Calculated properties

CeThN2 (space group R-3m, no. 166) by r²SCAN → mean atomic volume 17.0 Å3/atom
Ag3BiS3 (space group R3c) by HSE → high-frequency dielectric constant ε∞ 7.72, refractive index 2.78, birefringence 0.102, reflectance in the transparent region below the gap 0.221, αel 26.4 Å³ per formula unit
Mo (110)/B-terminated ZrB2 (0001) stack by r2SCAN+rVV10 → interfacial work of separation 5.93 J/m^2, work of adhesion (capped at twice the metal surface energy) 5.93 J/m^2, equilibrium contact angle 41 degrees, interfacial spacing d 1.84 Å
Cs2KCo3Se6 (space group C2/m, no. 12), -2.4% biaxial strain in the (100) plane by HSE → unit cell dimension a 6.507 Å, cell length b 10.86 Å, lattice constant c 7.801 Å, density ρ 5.939 g/cc, average nearest-neighbour interatomic distance 2.639 Å, shortest Se–neighbor distance in the first coordination shell 2.412 Å
NiTcSb2O6 (space group C2/c) by r2SCAN+U → phonon mean free path at 50% cumulative lattice thermal conductivity at 300 K (BTE, r2SCAN+U) 40.1 nm, r2SCAN+U BTE 4ph share of heat-carrying phonon scattering at T = 300 K 5.2 %
Fr2Ga2As2O (space group C2/m) by r2SCAN+rVV10 → As-site Vzz -9.30 ×10²¹ V/m², arsenic electric field gradient (EFG) asymmetry parameter 0.44, As quadrupolar coupling constant CQ (absolute value) 69.9 MHz, highest ν_NQR(As) 36.1 MHz, O-site Vzz 11.1 ×10²¹ V/m², oxygen electric field gradient (EFG) asymmetry parameter 0.19
Cd2MnTe3 (space group P3m1, no. 156) by HSE → calculated E_gap 2.01 eV
C10H12N2 (space group P2_1/c, no. 14) by r2SCAN+rVV10 → formation energy per atom -0.05 eV atom⁻¹
ZnGa6Sn2 (space group C2/m, no. 12) by r²SCAN → absorption cross section per unit volume of a small sphere in water from 400 to 700 nm 7.4 μm²/μm³, absorption cross section per unit volume of a small sphere in water from 700 to 1350 nm 2.0 μm²/μm³
C8H10MnN12 (space group P-1) by r2SCAN+rVV10 → hole effective density of states (Nv) at 300 K 2.8e+20 cm⁻³, energy offset ΔE to the next same-spin valence band 0.14 eV, separation of the valence-band edges of the two spin channels 1.21 eV
Li2In2SiSe6 (space group Cc, no. 9), substitutional tin on the indium site, site 4a at 0.02 0.4 0.31 by r2SCAN+rVV10 with HSE06 band edges → unpaired-spin count for q = +1 0.00, unpaired-spin count for q = 0 1, unpaired-spin count for q = -1 0.00
Fe2PdPt4Cu (space group P4mm, no. 99) by r²SCAN → magnetic polarization J 0.80 T, Fermi-level spin polarization -38 %
Cu4As (space group I4/m, no. 87) by RPA@r2SCAN (remark: doubtful: it includes the strain energy of another functional's geometry) → formation energy per atom 0.01 eV atom⁻¹
RuNbO4 (space group I4_1md, no. 109) by HSE → maximum hole effective mass over all directions 3.4 m0, valence-band density-of-states effective mass 2.7 m0, hole effective density of states (Nv) at 300 K 1.1e+20 cm⁻³
CuMn2Se4 (space group Fd-3m, no. 227) by r²SCAN → relative change in magnetic moment per unit volumetric strain, (dM/M)/(dV/V) 0.77, hydrostatic bulk modulus 71.8 GPa
NbS2 (space group Cmcm, no. 63) by PBEsol+DMFT → largest lasting magnetic moment of any d shell in the paramagnetic regime 0.249 μ_B, maximum instantaneous local moment of a d shell 1.691 μ_B, mass enhancement factor 1.170
Ba6Sr2Ni (space group Fm-3m, no. 225) by r²SCAN → Sr-site Vzz 0.00 ×10²¹ V/m², Ni-site Vzz 0.00 ×10²¹ V/m²
C6H11N3O3 (space group P2_1, no. 4) by r2SCAN+rVV10 → bulk-to-shear modulus ratio 2.45, longitudinal speed of sound 4.24 km s⁻¹, shear sound velocity 2.18 km s⁻¹, mean sound speed 2.44 km s⁻¹, θD 350 K, κ_min 1.1 W/(m K)
Pr5NiPb3 (space group P63/mcm) by r²SCAN → intraband plasma frequency 1.70 eV, root-mean-square Fermi velocity 2.15 ×10⁵ m/s, figure of merit ρ0λ 41.5 ×10⁻¹⁶ Ω m², lowest free-carrier plasma energy 1.35 eV, Drude plasma energy (maximum over directions) 2.23 eV, resistivity–mean free path product along the best axis 26.2 ×10⁻¹⁶ Ω m²
Ba6Ga3O (space group P2_1, no. 4) by r²SCAN → magnetic polarization J 0.030 T, Fermi-level spin polarization 93 %
IrCu3 (space group P4/nmm, no. 129) by r²SCAN → optical reflectivity R at 450 nm 66 %, optical reflectivity R at 550 nm 67 %, optical reflectivity R at 633 nm 69 %, optical reflectivity R at 650 nm 69 %
LiGe (space group I41/a), electrons by HSE06 + spin-orbit coupling → Seebeck coefficient at 600 K and a carrier concentration of 1e+18 cm⁻³ -6 uV/K, Seebeck coefficient at 600 K and a carrier concentration of 1e+19 cm⁻³ -9 uV/K, Seebeck coefficient at 600 K and a carrier concentration of 1e+20 cm⁻³ -33 uV/K, Seebeck coefficient at 600 K and a carrier concentration of 1e+21 cm⁻³ -73 uV/K
RbTiPO5 (space group Pna21) by LDA+U (remark: doubtful) → hole effective mass mh* harmonically averaged over directions 2.161 m0
Sr2OI2 (space group Ibam, no. 72) by r²SCAN → bulk elastic modulus 27 GPa
NaMn2CrCl8 (space group P2/m, no. 10) by r2SCAN+U → magnetic polarization J 0.56 T
C11H11CdN3O8 (space group P-1, no. 2) by r2SCAN+rVV10 → elastic stiffness constant C44 9.9 GPa, elastic stiffness constant C55 11.7 GPa, elastic stiffness constant C66 20.5 GPa, elastic stiffness constant C14 3.3 GPa, elastic stiffness constant C15 -0.5 GPa, elastic stiffness constant C16 -16.1 GPa
NaCl-type LaP, lanthanum self-interstitial, in the growth that favours it most by r2SCAN+rVV10 with HSE06 band edges (remark: further charges may be stable) → midgap formation energy 1.33 eV
In2AlCrO6 (space group R3) by HSE → high-frequency dielectric constant ε∞ 4.17, refractive index 2.04, birefringence 0.062, reflectance in the transparent region below the gap 0.117, αel 13.0 Å³ per formula unit
HgZnTe2 (space group Pmn2_1, no. 31), conduction electrons by r2SCAN + spin-orbit coupling (remark: The undoped crystal's own electrons and holes change the coefficient by 10 μV/K or more up to 10¹⁸ per cm³ at 900 K, and the second set's often at heavier doping and lower temperature too. Those values hang on the gap, and on giving electrons and holes the same relaxation time. r2SCAN usually makes a gap too narrow. HSE06 gives these bands a gap of 0.69 eV) → peak thermoelectric power factor per relaxation time at 600 K 2.1 ×10¹⁰ W/(m K² s), peak thermoelectric power factor per relaxation time at 900 K 4.9 ×10¹⁰ W/(m K² s)
NaSnAsSe3 (space group P21/m), 119Sn Mössbauer spectrum by r2SCAN+rVV10 → δIS (Sn, rel. to CaSnO3 or SnO2) 3.51 mm/s, nuclear quadrupole splitting of Sn 0.60 mm/s, Sn-site Vzz -6.65 ×10²¹ V/m², tin electric field gradient (EFG) asymmetry parameter 0.71
InAlO3 (space group R-3) by r²SCAN → elastic stiffness constant C15 25.2 GPa
Sr2AgBiO6 (space group P2_1/c, no. 14) by r²SCAN → r.m.s. amplitude of vibration of bismuth parallel to the a axis at 298 K 0.075 Å, √⟨u_b²⟩ of Bi at 298 K 0.066 Å, u_rms of Bi along c at 298 K 0.079 Å, r.m.s. amplitude of vibration of oxygen parallel to the a axis at 298 K 0.102 Å, √⟨u_b²⟩ of O at 298 K 0.100 Å, u_rms of O along c at 298 K 0.108 Å